{"compound": "ZrY2O5", "space_group": "C2/c", "system": "neutral missing zirconium atom, supercell of 32 atoms", "method": "PBEsol", "remark": "doubtful: the cell, or its vacuum, may be too small for this result", "net spin moment of the cell [μB]": 2, "largest spin moment on one atom [μB]": 0.312}
{"compound": "CsAcTe2", "space_group": "R-3m", "system": "Sb substituting for Te, 7.14% Sb", "method": "PBEsol", "net spin moment of the cell [μB]": 1, "largest spin moment on one atom [μB]": 0.444}